{"formula": "chalcopyrite NaPN2", "sg": "#122", "xc": "r2SCAN meta-GGA", "highest linear electro-optical (Pockels) coefficient [pm/V]": 1.17, "maximum electro-optic figure of merit n³r [pm/V]": 8.54, "maximum n³r/ε with ε along the applied field [pm/V]": 1.08}
{"formula": "CrCaAs2", "sg": "#166", "xc": "r2SCAN meta-GGA", "bare Drude plasma energy [eV]": 3.24, "unscreened plasma energy (minimum over polarisation directions) [eV]": 1.47, "first (lowest) plasmon energy [eV]": 17.06, "solar-weighted absorptance of an optically thick sample [%]": 57, "visible transmittance T_vis at a film thickness of 10 nm [%]": 36, "bandwidth of hyperbolic dispersion [eV]": 0.00}
{"formula": "Bi13O20", "sg": "#197", "xc": "r2SCAN meta-GGA", "net magnetic moment μ [μB/atom]": 0.03}
{"formula": "Al2IrRhFe2Zr2", "sg": "#115", "xc": "r2SCAN meta-GGA", "calculated direct band gap [eV]": 0.30, "calculated band gap with SOC [eV]": 0.24}
{"formula": "MgCoGe2O6", "sg": "P-1", "case": "at 600 K", "xc": "r2SCAN+U", "lattice component of thermal conductivity (κ_l) [W/m·K]": 5.4, "lattice thermal conductivity κ_pure of isotopically pure material [W/m·K]": 5.4, "lattice thermal conductivity at a grain size of 100 nm [W/m·K]": 4.0, "phonon thermal diffusivity [mm²/s]": 1.6, "ρc_v [MJ/(m³ K)]": 3.43, "heat-capacity-weighted mean anharmonic linewidth relative to frequency (%)": 3.1}
{"formula": "CdI2-type hafnium diselenide", "case": "-1% uniaxial strain along [11-20]", "xc": "PET-MAD-S 1.6+D3(BJ) (machine-learned potential)", "volume [Å³ per atom]": 25.0}
{"formula": "silver gallium oxide (AgGaO2)", "sg": "#160", "xc": "r2SCAN meta-GGA", "effective mass of holes in the a–b plane [m_0]": 2.4, "effective hole mass along the crystallographic c axis [m_0]": 1.1}
{"formula": "bismuth(III) telluride (Bi2Te3)", "sg": "#12", "xc": "HSE06 hybrid DFT", "calculated band gap energy E_g of the free-standing monolayer [eV]": 1.55}
{"formula": "BiTeS", "sg": "#12", "case": "+3.6% uniaxial strain along [010]", "xc": "DFT (PBEsol)", "wavenumber of the lowest-lying optical phonon at the Brillouin zone centre (negative if imaginary) [1/cm]": 28.71}
{"formula": "YW4B", "sg": "C2/m", "xc": "r2SCAN meta-GGA", "remark": "the magnetic order is undecided", "net magnetic moment μ [μB/atom]": 0.01}
{"formula": "potassium hexahydroxostannate (K2Sn(OH)6)", "sg": "#148", "xc": "r2SCAN meta-GGA", "clamped-ion dielectric permittivity ε(∞)": 2.61, "phonon contribution to the static permittivity": 3.85, "refractive index (RI)": 1.62, "Δn": 0.026, "electronic zero-frequency reflectivity R(0)": 0.055, "electronic contribution to the polarizability [Å³ per formula unit]": 13.0}
{"formula": "RbHgIrCl6", "sg": "P312", "xc": "r2SCAN+rVV10", "energy above the ground-state hull [meV atom⁻¹]": 29, "E_coh [eV/atom]": 3.03, "density [g/cm3]": 4.33, "heat of formation with spin-orbit effects included [eV/atom]": -1.133}
{"formula": "Rh3Si2", "sg": "P-3m1", "xc": "r2SCAN meta-GGA", "interband contribution to ε_2 at 0.5 eV": 29, "interband contribution to ε_2 at 0.75 eV": 20, "interband contribution to ε_2 at 1 eV": 18, "interband contribution to ε_2 at 1.25 eV": 18, "interband contribution to ε_2 at 1.5 eV": 19, "interband contribution to ε_2 at 2 eV": 18}
{"formula": "GaLaTe2", "sg": "#11", "case": "substitutional F impurity at the Te site, site 2e at 0.7 0.25 0.42, in the growth that favours it most", "xc": "r2SCAN+rVV10 with HSE06 band edges", "remark": "further charges may be stable", "E_f(q = +1, E_F = E_VBM) [eV]": 1.09, "E_f(q = 0, E_F = E_VBM) [eV]": 2.27, "E_f(q = -1, E_F = E_VBM) [eV]": 3.33}
{"formula": "La6RuRhPt2", "sg": "R3", "xc": "r2SCAN meta-GGA", "C11 [GPa]": 63.0, "C12 [GPa]": 36.1, "C13 [GPa]": 30.8, "C33 [GPa]": 58.3, "C44 [GPa]": 19.4, "C14 [GPa]": -0.3}
{"formula": "MAX-phase Ti2AlN(0001) deposited on fcc Pt(111)", "xc": "r2SCAN+rVV10", "work per unit area to separate the interface into two free surfaces [J/m2]": 6.59, "minimum interfacial distance [Å]": 2.39, "work function of the film minus that of the substrate [eV]": -0.93}
{"formula": "EuRbI3", "sg": "#63", "case": "at 300 K", "xc": "r2SCAN+rVV10", "median phonon group velocity (heat-carrying modes, minimum-κ direction) [km s⁻¹]": 0.78, "median heat-carrier lifetime in the least thermally conductive direction [ps]": 7.0}
{"formula": "SnCdK2S4", "sg": "#121", "case": "at 3 GPa", "xc": "r2SCAN meta-GGA", "wavenumber of the lowest-lying optical phonon at the Brillouin zone centre (negative if imaginary) [1/cm]": 71.03, "mean electronic dielectric constant ε_∞": 4.822, "static refractive index n(0) averaged over directions": 2.196, "birefringence (n_e − n_o)": 0.273}
{"formula": "ZrSnO4", "sg": "I-4m2", "xc": "r2SCAN meta-GGA", "most intense Raman peak [1/cm]": 522, "strongest Raman peak area as % of total spectral area": 24, "Raman scattering efficiency of the most intense mode [×10⁻⁹ per cm per sr]": 97, "Raman scattering efficiency dS/dΩ summed over all modes [×10⁻⁹ per cm per sr]": 410, "mean optical dielectric constant": 3.94}
{"formula": "Pt3Pd2Sr", "sg": "#191", "xc": "r2SCAN meta-GGA", "bare Drude plasma energy [eV]": 4.81, "unscreened plasma energy (minimum over polarisation directions) [eV]": 4.66, "−Re(ε)/Im(ε) at a wavelength of 633 nm": 0.45, "solar-weighted absorptance of an optically thick sample [%]": 33, "visible transmittance T_vis at a film thickness of 10 nm [%]": 21, "bandwidth of hyperbolic dispersion [eV]": 0.00}
{"formula": "MgCd2Te3", "sg": "Cc", "xc": "r2SCAN+rVV10", "nearest-neighbour bond length d(Mg–Te) [Å]": 2.78, "nearest-neighbour bond length d(Cd–Te) [Å]": 2.82}
{"formula": "MnCa3P3", "sg": "#44", "xc": "r2SCAN meta-GGA", "C44 [GPa]": 32.8, "C55 [GPa]": 20.3, "C66 [GPa]": 26.0}
{"formula": "C2CdN2S2", "sg": "#14", "xc": "MACE-MPA-0+D3(BJ) (machine-learned potential)", "wavenumber of the lowest-lying optical phonon at the Brillouin zone centre (negative if imaginary) [1/cm]": 28.05}
{"formula": "Fm-3m Ag(100) on Fm-3m K2SiF6(111), fit 2", "xc": "r2SCAN+rVV10", "minimum interfacial distance [Å]": 3.00, "interface dipole potential [eV]": 0.931}
{"formula": "NbInBaO5", "sg": "#15", "xc": "r2SCAN meta-GGA", "m_h at 6° to the (001) plane normal [m_0]": 2.1, "m_h* along b [m_0]": 6.1, "hole eff. mass (6° from a) [m_0]": 6.4}
{"formula": "MgTi2Sn", "sg": "P4/mmm", "case": "Au substituting for Mg, 1 in 8", "xc": "DFT (PBEsol)", "energy of substitution [eV]": -0.79}
{"formula": "Al2In2PAs3(11-20) surface", "sg": "#156", "case": "10.3 Å film", "xc": "DFT (PBEsol)", "surface energy γ [J/m2]": 0.54}
{"formula": "cubic perovskite potassium trifluorozincate", "observed": "static permittivity = 8.85", "xc": "BLYP", "static k value": 11.5}
{"formula": "CdMg2O3", "sg": "#9", "xc": "r2SCAN meta-GGA", "4d orbital population per Cd atom (occupied states)": 10, "centroid of the occupied Cd 4d PDOS (E_VBM = 0) [eV]": -6.16, "2p orbital population per O atom (occupied states)": 5.5, "centroid of the occupied O 2p PDOS (E_VBM = 0) [eV]": -1.47}
{"formula": "CoHf2Si2", "sg": "#12", "xc": "r2SCAN meta-GGA", "electric field gradient (EFG) V_zz at cobalt nuclei [×10²¹ V/m²]": 4.57, "Co-site field-gradient asymmetry parameter": 0.54, "magnitude of the Co quadrupole coupling constant [MHz]": 46.4, "highest zero-field quadrupole resonance frequency of the Co nuclei [MHz]": 9.65}
{"formula": "Ba2GeP2", "sg": "#14", "case": "substitutional Si impurity at the P site, site 4e at 0.24 0.1 0.67", "xc": "r2SCAN+rVV10 with HSE06 band edges", "E_ZPL (hole capture, initial charge -1) [eV]": 0.49, "lattice relaxation energy for hole capture by the -1 charge state [eV]": 0.15, "average phonon energy ⟨ħω⟩ for hole trapping at a defect of charge -1 [meV]": 26, "HR factor S, lower limit (h⁺ capture, charge state -1)": 5.8, "crossing-point barrier for nonradiative multiphonon hole capture by the center in charge state -1 [eV]": 0.20, "peak photon energy emitted if hole capture by the -1 charge state is radiative [eV]": 0.34}
{"formula": "NaLiIrF6", "sg": "P-31c", "xc": "r2SCAN meta-GGA", "saturation magnetization [T]": 0.10}